Calculations on Rb2UI4F2 in #12 with r2SCAN+U yield a cell volume V (18 atoms) of 710.8 Å³ and a volume per atom of 39.49 Å³.

Calculations on SrAg6Sn2 in #123 with SCAN+rVV10 yield a conventional cell volume of 193.3 Å³ and a number of formula units Z of 1.

With MACE-MPA-0+D3(BJ) (machine-learned potential), we obtain for CdGa2GeN4 in #121 a cell volume V (16 atoms) of 199.1 Å³ and a volume per atom of 12.44 Å³.

With PET-OMAD-S (machine-learned potential), we obtain for hcp Cd a conventional cell volume of 41.93 Å³ and a number of atoms in the cell of 2.

Calculations on zinc-blende InSb with DFT (PBE) yield a volume of the unit cell of 292.5 Å³ and a number of atoms in the cell of 8.

Calculations on CaF2 in #26 with r2SCAN meta-GGA yield a cell volume of 85.02 Å³ and a number of atoms in the cell of 6.

With MACE-MPA-0 (machine-learned potential), we obtain for V2Co4PtGeSi4 in #107 a unit-cell volume of 283.0 Å³ and a number of atoms in the cell of 24.

With DFT (PBE), we obtain for SnSiO4 in C2 a volume of the conventional unit cell of 446.5 Å³ and a number of formula units Z of 4.

Calculations on YP in #63 with DFT (PBEsol) yield a unit cell volume (8 atoms) of 168.9 Å³.

Calculations on In3TeSeS in #8 with PBE+D3(BJ) yield a unit cell volume of 736.5 Å³ and a number of atoms in the cell of 24.

Calculations on Li3Mn2Ga2Te7 in #5 with r2SCAN meta-GGA yield a conventional cell volume of 851.5 Å³ and a number of formula units Z of 2.

With r2SCAN meta-GGA, we obtain for SrPt3P in Cmcm a conventional cell volume of 368.0 Å³, a number of formula units Z of 4 and a volume per atom of 18.40 Å³.